Simulation summary

BaFeCoP2 (space group I-4m2) | r²SCAN | volume of the conventional unit cell (Z = 2) 176.2 Å³ | volume per atom 17.62 Å³
Sr2BiCl2 (space group I4/mmm) | GGA-PBEsol | volume of the conventional unit cell 312.3 Å³ | number of formula units Z 2 | volume per atom 31.23 Å³
ordered Ga0.25Al0.75N (space group P63mc) | r²SCAN | volume of the conventional unit cell 170.4 Å³ | number of atoms in the cell 16
AuZn3 (space group Pm-3m) | GGA-PBEsol | volume of the conventional unit cell (Z = 1) 58.41 Å³
FePdB2 (space group Amm2) | PET-OMat-S (machine-learned potential) | volume of the conventional unit cell 74.30 Å³ | number of atoms in the cell 8
In3Ag5O4 (space group Pm) | SevenNet-l3i5 (machine-learned potential) | volume of the conventional unit cell 231.3 Å³ | number of atoms in the cell 12
Ca2Rh2Zn (space group Immm) | r²SCAN | volume of the conventional unit cell 200.5 Å³ | number of atoms in the cell 10
Mn2IrO6 (space group P-421m) | r2SCAN+U | volume of the conventional unit cell (Z = 2) 175.5 Å³
Sr2ZrPdO6 (space group Fm-3m) | OFR2 | volume of the conventional unit cell 516.6 Å³ | number of formula units Z 4
HfNiP (space group Pnma) | r²SCAN | volume of the conventional unit cell (12 atoms) 164.4 Å³
Ta3Nb3Sn2 (space group Pmm2) | GGA-PBEsol | volume of the conventional unit cell 145.5 Å³ | number of formula units Z 1
In2Al2NAs3 (space group P3m1) | Hartree-Fock | volume of the conventional unit cell 182.2 Å³ | number of atoms in the cell 8 | volume per atom 22.78 Å³